{"compound": "ZrPdP", "space_group": "Pnma, No. 62", "method": "PBEsol, quasi-harmonic to first order, at constant pressure, with the electrons' part, if any", "Cp at 300 K (PBEsol) [J/(mol K)]": 71.4}
{"compound": "LiZn3", "space_group": "P6_3/mmc, No. 194", "method": "PET-OMAD-S (machine-learned potential)", "linear CTE α_avg (300 K) [ppm/K]": 33.97, "macroscopic Grüneisen parameter at 300 K": 2.375, "heat capacity at 300 K under constant pressure [J/(mol K)]": 98.44, "absolute entropy at 298.15 K [J/(mol K)]": 133.32}
{"compound": "LuRu2Sn", "space_group": "Fm-3m", "method": "PET-OMAD-S (machine-learned potential)", "lowest zone-center optical phonon frequency (negative if imaginary) [cm^-1]": 148.2, "linear CTE α_avg (300 K) [ppm/K]": 9.057, "macroscopic Grüneisen parameter at 300 K": 1.857, "heat capacity at 300 K under constant pressure [J/(mol K)]": 97.24, "absolute entropy at 298.15 K [J/(mol K)]": 143.92}
{"compound": "ZnSnF6", "space_group": "R-3, No. 148", "method": "r2SCAN, harmonic, at constant volume", "r²SCAN-calculated harmonic lattice heat capacity Cv at 298 K [J/(mol K)]": 167.2}
{"compound": "fluorite CaF2", "system": "4 GPa", "observed": "CaF2 (Fm-3m) at ambient pressure: Grüneisen parameter 1.83; CaF2 (fluorite, Fm-3m) at ambient pressure: linear thermal expansion coefficient 19.5 10⁻⁶/K (273 to 373 K), standard entropy 68.87 J/(mol K) (298.15 K); CaF2 (fluorspar, Fm-3m) at ambient pressure: heat capacity 68.7 J/(mol K) (303 K)", "method": "PBEsol", "lowest zone-center optical phonon frequency (negative if imaginary) [cm^-1]": 279.2, "linear CTE α_avg (300 K) [ppm/K]": 14.79, "macroscopic Grüneisen parameter at 300 K": 1.656, "heat capacity at 300 K under constant pressure [J/(mol K)]": 65.94, "absolute entropy at 298.15 K [J/(mol K)]": 64.92}
{"compound": "rutile GeO2", "space_group": "P42/mnm", "system": "at 8 GPa", "observed": "GeO2 (rutile, P42/mnm) at ambient pressure: Grüneisen parameter 1.166 (293 K, thermal, from Hill average bulk modulus, ultrasonic pulse); GeO2 (tetragonal, P42/mnm) at ambient pressure: linear thermal expansion coefficient 4.51 10⁻⁶/K (300 K, directional average), linear thermal expansion coefficient 7.01 10⁻⁶/K (in the basal plane, 300 K), linear thermal expansion coefficient 1.61 10⁻⁶/K (along c, 300 K), heat capacity 50.166 J/(mol K) (298 K)", "method": "PBEsol", "lowest zone-center optical phonon frequency (negative if imaginary) [cm^-1]": 136.3, "linear CTE α_avg (300 K) [ppm/K]": 4.069, "linear thermal expansion coefficient perpendicular to the c axis at 300 K [ppm/K]": 4.669, "CTE ∥ c at 300 K [ppm/K]": 2.868, "macroscopic Grüneisen parameter at 300 K": 1.060, "heat capacity at 300 K under constant pressure [J/(mol K)]": 50.88}
{"compound": "In3BSb4", "space_group": "P-43m, No. 215", "method": "PBEsol", "lowest zone-center optical phonon frequency (negative if imaginary) [cm^-1]": 36.09, "linear CTE α_avg (300 K) [ppm/K]": 5.701, "macroscopic Grüneisen parameter at 300 K": 0.676, "heat capacity at 300 K under constant pressure [J/(mol K)]": 187.68, "absolute entropy at 298.15 K [J/(mol K)]": 318.72}
{"compound": "B1 RbBr", "observed": "linear thermal expansion coefficient 37.5 10⁻⁶/K (rocksalt, 293 K), Grüneisen parameter 1.47 (300 K), heat capacity 53 J/(mol K) (298 K), standard entropy 108.3 J/(mol K) (298.2 K, heat capacity integration)", "method": "PBEsol", "linear CTE α_avg (300 K) [ppm/K]": 39.70, "macroscopic Grüneisen parameter at 300 K": 1.624, "heat capacity at 300 K under constant pressure [J/(mol K)]": 52.26, "absolute entropy at 298.15 K [J/(mol K)]": 108.22}
{"compound": "La2MgNiO6", "space_group": "R-3, No. 148", "system": "element: Ni", "method": "PBEsol, harmonic", "edge ratio ν_high/ν_low of the lowest-frequency vibrational band gap calculated with PBEsol (1 if no gap opens)": 1.17, "ZPE (PBEsol) [meV atom⁻¹]": 62.9, "S_vib (298 K, PBEsol) [J/(mol K)]": 204, "harmonic lattice specific heat at 298 K computed with the PBEsol functional [J/(mol K)]": 195, "mean vibration frequency ⟨ω⟩ of nickel atoms with the PBEsol functional [cm^-1]": 370}
{"compound": "Zr2TaCN2", "space_group": "R3m", "method": "PBEsol, quasi-harmonic to first order, at constant pressure", "Cp at 300 K (PBEsol) [J/(mol K)]": 116.4}
{"compound": "ordered Zn0.5Cd0.5Te", "space_group": "P-4m2, No. 115", "method": "PBEsol", "linear CTE α_avg (300 K) [ppm/K]": 6.744, "macroscopic Grüneisen parameter at 300 K": 0.722, "heat capacity at 300 K under constant pressure [J/(mol K)]": 48.60, "absolute entropy at 298.15 K [J/(mol K)]": 88.38}
{"compound": "Ba2LaI2Br5", "space_group": "P2_1/m, No. 11", "method": "a learned potential, harmonic, on a structure that the potential relaxed and DFT didn't", "edge ratio ν_high/ν_low of the lowest-lying vibrational band gap predicted by an ML potential (1 for a gapless spectrum)": 1, "ZPE (MLIP) [meV atom⁻¹]": 17.2, "vibrational entropy at 298 K from a machine-learning potential [J/(mol K)]": 475}